Computed values

VZnCd2Pb3 [C2/m], on the lattice of VZnCd2Ga3 by PBEsol+DMFT => electronic heat capacity coefficient γ 27.923 mJ/(mol K²)